First-principles data

According to r2SCAN+rVV10, TiNiCl6 (No. 162) has a cell volume V (Z = 1) of 184.3 Å³.